Compound	Symmetry	Case	Method	Remark	Formation energy with Fermi level in mid gap [eV]
Ba2MgGa2P4	C2/m	substitutional carbon impurity at the phosphorus site, most favourable growth environment for this defect, position 4i, (x, y, z) = (0.21, 0, 0.18)	r2SCAN with HSE06 band edges	-	2.23
CuAlSeS	I212121	Cu vacancy, in the growth that favours it most	r2SCAN with HSE06 band edges	-	-0.40
Cu3PSe4	I-42m	substitutional magnesium impurity at the copper site, Wyckoff position 2a at (0, 0, 0), chemical potentials most favourable to the defect	r2SCAN with HSE06 band edges	further charges may be stable	0.95
KH	Fm-3m	Sr on K's site, in equilibrium with the phases into which the crystal would decompose	r2SCAN with HSE06 band edges	-	-0.46
C20H10BF2N3S4	P-1	missing hydrogen atom, 2i, frac. coords. 0.34 0.01 0.49, atomic μ fixed by the host's decomposition phases	r2SCAN+rVV10 with HSE06 band edges	-	2.26
3C-SiC	F-43m	substitutional beryllium impurity at the silicon site, defect formation energy minimized over growth conditions	r2SCAN with HSE06 band edges	further charges may be stable	3.41
CaC2O4	Pmna	missing carbon atom, lattice site 4h, frac. coords 0 0.43 0.93, in the growth limit where the defect forms most readily	r2SCAN with HSE06 band edges	-	3.23
Fr2ZrW3O12	C2	substitutional fluorine impurity at the oxygen site, 4c site (0.13, 0.33, 0.06), most favorable growth conditions for this defect	r2SCAN with HSE06 band edges	further charges may be stable	-1.09
NiAs-type MgTe	P63/mmc	Li on Mg's site, in the growth that favours it most	r2SCAN+rVV10 with HSE06 band edges	-	0.04
MgTa2O6	Pbcn	substitutional fluorine impurity at the oxygen site, 8d site (0.08, 0.12, 0.59), growth conditions most favorable to the defect	r2SCAN with HSE06 band edges	-	-0.82
rhombohedral BaTiO3	-	substitutional fluorine impurity at the oxygen site, defect formation energy minimized over growth conditions	r2SCAN with HSE06 band edges	further charges may be stable	-1.41
shandite Co3InSnS2	-	substitutional nitrogen impurity at the sulfur site, defect formation energy minimized over growth conditions	r2SCAN with HSE06 band edges	-	1.85
K2ZrGe2O7	C2/c	hydrogen at an interstitial site, defect formation energy minimized over growth conditions	r2SCAN with HSE06 band edges	-	0.30
Zn2TaN3	Cmc2_1	nitrogen on the zinc site, in equilibrium with the host's decomposition products	r2SCAN with HSE06 band edges	-	5.92
In2TeSe2	I4_1md	substitutional fluorine impurity at the tellurium site, defect formation energy minimized over growth conditions	r2SCAN+rVV10 with HSE06 band edges	-	1.53
perovskite LaInO3	-	lanthanum on the indium site, defect formation energy minimized over growth conditions	r2SCAN with HSE06 band edges	-	1.17
Ag2HgSnTe3S	Cm	missing tin atom, defect formation energy minimized over growth conditions	r2SCAN+rVV10 with HSE06 band edges	-	1.81
wurtzite ZnTe	-	tellurium self-interstitial, defect formation energy minimized over growth conditions	r2SCAN+rVV10 with HSE06 band edges	-	2.60
BiSb3Te6	Cm	substitutional nitrogen impurity at the tellurium site, Wyckoff position 2a at (0.77, 0, 0.59), chemical potentials most favourable to the defect	r2SCAN+rVV10 with HSE06 band edges	-	2.85
TaOI2	C2/m	missing iodine atom, 4i, frac. coords. 0.13 0 0.07, atomic μ fixed by the host's decomposition phases	r2SCAN+rVV10 with HSE06 band edges	further charges may be stable	1.20
SrMg3SiN4	I4_1/a	missing strontium atom, defect formation energy minimized over growth conditions	r2SCAN with HSE06 band edges	further charges may be stable	1.78